Simulation summary

r2SCAN meta-GGA gives Rh5Zn4Ga (P4/mmm) a phonon energy at which the cumulative resistivity at 77 K reaches 50% of its total of 13 meV.

r²SCAN + spin-orbit coupling gives holes in beta-berlinite (AlPO$_{4}$) (remark: The holes are so heavy that they may hop rather than move in bands, which the calculation assumes) a Seebeck coefficient α for a doping density of 1e+18/cm³ at 900 K of 877 μV/K, a Seebeck coefficient α for a doping density of 1e+19/cm³ at 900 K of 679 μV/K, a Seebeck coefficient α for a doping density of 1e+20/cm³ at 900 K of 480 μV/K and a Seebeck coefficient α for a doping density of 1e+21/cm³ at 900 K of 281 μV/K.

r2SCAN meta-GGA gives Mo$_{2}$CuGa$_{5}$ intermetallic (P$\bar{4}$m2, No. 115) an absolute value of the nuclear quadrupole coupling constant of copper of 15.4 MHz and a highest pure quadrupole resonance frequency of copper of 7.70 MHz.

DFT (PBEsol) gives neutral oxygen at an interstitial site in Rh$_{5}$PtNi$_{2}$ intermetallic (I4/mmm, No. 139) (32-atom cell, from the pure elements) a ΔE$_{f}$ of 1.18 eV.

r²SCAN+rVV10 predicts that C$_{14}$H$_{19}$NO$_{5}$ (P1, No. 1) has a C45 of -3.8 GPa, a C46 of -2.1 GPa and a C56 of 2.4 GPa.

r²SCAN+U predicts that the Fe(SeO$_{3}$)F (001) surface (P2$_{1}$/c, No. 14) (top layer O, then Se, from the bulk band edges) has a conduction band minimum below the vacuum level of 4.15 eV.

r²SCAN+rVV10 predicts that the (010) facet of barium gallium antimonide Ba$_{7}$Ga$_{4}$Sb$_{9}$ (Pmmn, No. 59) (top layer Ba, then Sb and 2 Sb) has a surface formation energy of 0.60 J/m2.

r2SCAN meta-GGA gives Lu2NbVO8 (C2) (at 4.5 GPa) a calculated minimum direct band gap of 2.917 eV.